| Formula | Case | Theory | Highest power factor over relaxation time (300 K) [×10¹⁰ W/(m K² s)] | Highest power factor over relaxation time (600 K) [×10¹⁰ W/(m K² s)] | Highest power factor over relaxation time (900 K) [×10¹⁰ W/(m K² s)] |
|---|---|---|---|---|---|
| monoclinic ZnMoO4 | hole transport | r2SCAN + SOC | 30 | 41 | 43 |